Computed values

1. SnGeCSi5 (space group #16): PET-MAD-S 1.6 (machine-learned potential) unit cell volume (8 atoms) 151.2 Å³
2. rock salt niobium carbide (space group #225): HSE06 unit-cell volume (Z = 4) 88.28 Å³, volume per atom 11.03 Å³